First-principles data

DFT (r2SCAN) run on YHf7Pd16Sn8 (Fm-3m) finished: cell volume = 2282 Å³, number of atoms in the cell = 128, volume per atom = 17.83 Å³
vdW-DF-C09 run on tetragonal WSO2 (P4/mmm) finished: conventional cell volume = 68.16 Å³, number of atoms in the cell = 4, volume per atom = 17.04 Å³
DFT-LDA run on cubic RhLiK2F6 (Fm-3m) finished: cell volume = 478.5 Å³, number of atoms in the cell = 40
DFT (r2SCAN) run on In3AlP4 (P-43m) finished: unit-cell volume = 194.4 Å³, number of atoms in the cell = 8
DFT (PBEsol) run on AgTeS2 (Pmn21) finished: conventional cell volume = 184.6 Å³, number of formula units Z = 2
PET-OMat-S (machine-learned potential) run on ZnCd3Se4 (P-43m) finished: conventional cell volume = 225.8 Å³, number of formula units Z = 1, volume per atom = 28.22 Å³
DFT (r2SCAN) run on orthorhombic BiCuO2 (Immm) finished: conventional cell volume = 264.4 Å³, number of atoms in the cell = 16
PET-OMat-S (machine-learned potential) run on trigonal SnNiAuBi (P3m1) finished: conventional cell volume = 86.54 Å³, number of atoms in the cell = 4, volume per atom = 21.63 Å³
DFT (r2SCAN) run on Pd5Cu2In2 (Cmcm) finished: unit cell volume = 546.5 Å³, number of atoms in the cell = 36, volume per atom = 15.18 Å³
DFT-LDA run on orthorhombic GaInPSb (Pmm2) finished: volume of the conventional unit cell = 212.0 Å³, number of atoms in the cell = 8
DFT (r2SCAN) run on orthorhombic IrNiFe2 (Pmmm) finished: unit cell volume (4 atoms) = 50.20 Å³
DFT (PBEsol) run on Ti3NbC3N (Amm2) finished: cell volume (Z = 2) = 160.8 Å³
r2SCAN+rVV10 run on hexagonal Al6MnGe2 (P-62m) finished: unit cell volume (Z = 1) = 141.0 Å³
r2SCAN+rVV10 run on orthorhombic CuLaBaTe3 (Cmcm) finished: volume of the conventional unit cell = 794.2 Å³, number of formula units Z = 4
WC run on hexagonal AuK2 (P6/mmm) finished: unit cell volume = 96.34 Å³, number of formula units Z = 1
DFT-LDA run on hexagonal GeZrN2 (P-6m2) finished: volume of the conventional unit cell = 48.78 Å³, number of formula units Z = 1
DFT (r2SCAN) run on β-calcium metasilicate (P-1) finished: volume of the conventional unit cell (Z = 6) = 397.2 Å³
r2SCAN+rVV10 run on monoclinic Rb3NO2I2 (C2) finished: cell volume = 550.7 Å³, number of formula units Z = 2
TPSS run on tetragonal Pb2TeS (P4/mmm) finished: cell volume = 124.4 Å³, number of formula units Z = 1
DFT (r2SCAN) run on trigonal Cd3Sb2 (P-3m1) finished: volume of the unit cell (5 atoms) = 137.1 Å³
r2SCAN+rVV10 run on triclinic As2Te3O11 (P-1) finished: conventional cell volume (Z = 2) = 463.7 Å³
DFT (PBE) run on trigonal Hg2SeTe (P3m1) finished: cell volume V = 135.7 Å³, number of formula units Z = 1
SevenNet-l3i5 (machine-learned potential) run on Rb2BiPb3 (R-3m) finished: cell volume (hexagonal axes, Z = 3) = 687.5 Å³
DFT (r2SCAN) run on monoclinic CoFeBaP2 (C2) finished: cell volume (30 atoms) = 529.3 Å³
hybrid DFT (HSE06) run on rhombohedral GaCsSi7Te12 (R3) finished: unit cell volume (hexagonal axes, 63 atoms) = 2882 Å³, volume per atom = 45.74 Å³
DFT (r2SCAN) run on Rh2WSn (Pmmn) finished: unit cell volume (Z = 2) = 125.4 Å³, volume per atom = 15.67 Å³
MS2 run on half-Heusler HfPdSn (F-43m) finished: conventional cell volume = 247.8 Å³, number of atoms in the cell = 12
DFT (r2SCAN) run on CaPdZn11 (C2/m) finished: volume of the conventional unit cell = 402.0 Å³, number of formula units Z = 2, volume per atom = 15.46 Å³
PET-OMat-S (machine-learned potential) run on cubic gallium selenide (F-43m) finished: unit cell volume (8 atoms) = 236.7 Å³, volume per atom = 29.59 Å³
PET-OMat-S (machine-learned potential) run on rhombohedral Sn2SiGe2 (R3m) finished: unit cell volume (hexagonal axes) = 837.0 Å³, number of formula units Z = 6
optB86b-vdW run on NaAuI2 (P63/mmc) finished: unit cell volume = 320.8 Å³, number of atoms in the cell = 8
DFT (r2SCAN) run on HfW2Sn (P21/m) finished: volume of the unit cell (8 atoms) = 149.3 Å³